| Crystal | Functional | Remark | LO phonon at Γ [cm⁻¹] |
|---|---|---|---|
| layered perovskite distrontium titanate | DFT (PBE) | the highest of several in any direction | 688 |